Computed values

Formula & Space group & Functional & Result \\
\hline
Mg14MnSn & Amm2 & r²SCAN & Fermi-level DOS projected onto Mn 3d orbitals (per eV per Mn atom) 0.59; Fermi-level DOS projected onto Sn 5s orbitals (per eV per Sn atom) 0.044; Fermi-level DOS projected onto Sn 5p orbitals (per eV per Sn atom) 0.39 \\
BPd3Zn & Cc & r²SCAN & Fermi-level DOS projected onto Pd 4d orbitals (per eV per Pd atom) 0.13; Fermi-level DOS projected onto Zn 3d orbitals (per eV per Zn atom) 0.004; Fermi-level DOS projected onto B 2p orbitals (per eV per B atom) 0.22 \\
Ir3NiP4Y2 & P-4m2 & r²SCAN & Fermi-level DOS projected onto Y 4d orbitals (per eV per Y atom) 0.48; Fermi-level DOS projected onto Ni 3d orbitals (per eV per Ni atom) 0.69; Fermi-level DOS projected onto Ir 5d orbitals (per eV per Ir atom) 0.38; Fermi-level DOS projected onto P 3p orbitals (per eV per P atom) 0.22 \\
AsCa2Cl3Eu & P4/mmm & r2SCAN+rVV10 & Fermi-level DOS projected onto Ca 3d orbitals (per eV per Ca atom) 0.002; Fermi-level DOS projected onto Eu 5d orbitals (per eV per Eu atom) 0.004; Fermi-level DOS projected onto Eu 4f orbitals (per eV per Eu atom) 0.12; Fermi-level DOS projected onto As 4s orbitals (per eV per As atom) 0.00; Fermi-level DOS projected onto As 4p orbitals (per eV per As atom) 0.004; Fermi-level DOS projected onto Cl 3p orbitals (per eV per Cl atom) 0.00 \\
Ca5Sr6 & Immm & r²SCAN & Fermi-level DOS projected onto Sr 4d orbitals (per eV per Sr atom) 0.91; Fermi-level DOS projected onto Ca 3d orbitals (per eV per Ca atom) 0.69 \\
Co4VZn3 & I4/mmm & r²SCAN & Fermi-level DOS projected onto V 3d orbitals (per eV per V atom) 0.50; Fermi-level DOS projected onto Co 3d orbitals (per eV per Co atom) 0.53; Fermi-level DOS projected onto Zn 3d orbitals (per eV per Zn atom) 0.020 \\
IrO6Ra2Y & Fm-3m & r²SCAN & Fermi-level DOS projected onto Ra 6d orbitals (per eV per Ra atom) 0.050; Fermi-level DOS projected onto Y 4d orbitals (per eV per Y atom) 0.11; Fermi-level DOS projected onto Ir 5d orbitals (per eV per Ir atom) 1.63; Fermi-level DOS projected onto O 2p orbitals (per eV per O atom) 0.18 \\
AuScZn11 & C2/m & r²SCAN & Fermi-level DOS projected onto Sc 3d orbitals (per eV per Sc atom) 0.98; Fermi-level DOS projected onto Au 5d orbitals (per eV per Au atom) 0.064; Fermi-level DOS projected onto Zn 3d orbitals (per eV per Zn atom) 0.006 \\